First-principles data

HSE06+D3(BJ) run on AgF2 (silver fluoride) (space group Cmce) finished: unit-cell volume = 173.8 Å³, number of formula units Z = 4
PW91 run on VW2GeSi5 (space group I4mm) finished: unit cell volume = 248.3 Å³, number of formula units Z = 2
r2SCAN run on thortveitite-type In2Ge2O7 (space group C2/m) finished: cell volume = 285.3 Å³, number of formula units Z = 2
r2SCAN run on intermetallic TiCoPt (space group Pmmn) finished: unit-cell volume = 174.6 Å³, number of atoms in the cell = 12, volume per atom = 14.55 Å³
PBE run on SnGe2SiO8 (space group Pmmm) finished: cell volume V = 120.5 Å³, number of formula units Z = 1
r2SCAN+rVV10 run on MnRu2PdCo2 (space group P4mm) (remark: not the ground state; doubtful: it relaxed to a cell whose proportions differ from the given one's by over 8%) finished: unit cell volume (6 atoms) = 80.44 Å³
r2SCAN run on CaPdSb (space group Pnma) finished: cell volume = 271.7 Å³, number of formula units Z = 4
HSE06 run on intermetallic Ca2PdAu3Ga2 (space group P3m1) finished: cell volume (Z = 1) = 164.3 Å³
PET-MAD-S 1.6 (machine-learned potential) run on Si2CGe (space group P-4m2) finished: unit cell volume (8 atoms) = 119.6 Å³, volume per atom = 14.95 Å³
PBEsol run on Ru2Si (ruthenium silicide) (space group Pnma) finished: unit cell volume = 154.1 Å³, number of atoms in the cell = 12
r2SCAN run on MgHf2Ta2C2 (magnesium hafnium tantalum carbide) (space group P-3m1) finished: volume of the unit cell (14 atoms) = 224.0 Å³
PET-OMAD-S (machine-learned potential) run on CuCNTe (space group R3m) finished: conventional cell volume (hexagonal axes) = 274.9 Å³, number of formula units Z = 3
PBE run on WGeSi (space group Amm2) finished: unit cell volume (24 atoms) = 349.5 Å³, volume per atom = 14.56 Å³
r2SCAN run on Cr2SeS2 (space group P-1) finished: unit cell volume (10 atoms) = 181.8 Å³
r2SCAN run on intermetallic Fe2NiSn3 (space group Cmmm) finished: cell volume V = 217.0 Å³, number of formula units Z = 2, volume per atom = 18.08 Å³
LDA run on intermetallic WRu (space group P4/mmm) finished: cell volume V = 28.73 Å³, number of atoms in the cell = 2, volume per atom = 14.37 Å³